Simulation summary

PBEsol gives a substitutional Ag impurity at the Mg site in MgZnSnGeO6 (R3) (1 in 4) a net spin magnetic moment per cell of 0.999 Bohr magnetons and a maximum site-projected spin moment of 0.421 Bohr magnetons.

r2SCAN+D3(BJ) gives a substitutional Ba impurity at the Y site in y-yttrium disilicate (1 in 8) a net spin magnetic moment per cell of 1 Bohr magnetons and a maximum site-projected spin moment of 0.341 Bohr magnetons.

PBE gives a substitutional Nb impurity at the Ti site in ordered Zr0.5Ti0.5O2 (Pmma) (12.5% Nb) (remark: doubtful) a net spin magnetic moment per cell of 0.097 Bohr magnetons and a maximum site-projected spin moment of 0.021 Bohr magnetons.

HSEsol gives the neutral P vacancy (next to 2 Al and 2 In) in Al3InP2Sb2 (P1) (32-atom cell) (remark: doubtful) a net spin magnetic moment per cell of 0.000 Bohr magnetons and a maximum site-projected spin moment of 0.000 Bohr magnetons.

r2SCAN gives a substitutional Cu impurity at the Zn site (site 1 of 2) in ZnO (zinc oxide) (P6_3mc) (25% Cu) a net spin magnetic moment per cell of 1 Bohr magnetons and a maximum site-projected spin moment of 0.619 Bohr magnetons.

PBE+D3(BJ) gives neutral interstitial Br in Bi4O4Cl3Br (Amm2) (24-atom cell) (remark: doubtful) a net spin magnetic moment per cell of 0.334 Bohr magnetons and a maximum site-projected spin moment of 0.101 Bohr magnetons.

AM05 predicts that the neutral N vacancy (site 4 of 6) in InGa3Al2N6 (Pm) (24-atom cell) (remark: doubtful) has a net spin magnetic moment per cell of 0.000 Bohr magnetons and a maximum site-projected spin moment of 0.000 Bohr magnetons.

LAK predicts that neutral C at an interstitial site in Mo3TlTe3 (P6_3/m) (28-atom cell) (remark: doubtful) has a net spin magnetic moment per cell of 2.096 Bohr magnetons.

HSEsol gives the neutral La vacancy in LaIn2N3 (P-3m1) (24-atom cell) (remark: doubtful) a net spin magnetic moment per cell of 3 Bohr magnetons.

PBEsol gives a neutral As vacancy (next to 3 Al and 1 Ga) in Ga5AlN4As2 (P3m1) (36-atom cell) (remark: doubtful) a net spin magnetic moment per cell of 0.122 Bohr magnetons and a maximum site-projected spin moment of 0.020 Bohr magnetons.

vdW-DF-cx gives a neutral O interstitial in graphite (C) (P63/mmc) (36-atom cell) (remark: doubtful) a net spin magnetic moment per cell of 0.133 Bohr magnetons and a maximum site-projected spin moment of 0.030 Bohr magnetons.

RPBE gives a substitutional C impurity at the N site in Ge3N4 (germanium nitride) (I-43d) (12.5% C) (remark: doubtful: the moment doesn't fit the electron count, so bands are partly filled on this k-mesh) a net spin magnetic moment per cell of 0.669 Bohr magnetons and a maximum site-projected spin moment of 0.167 Bohr magnetons.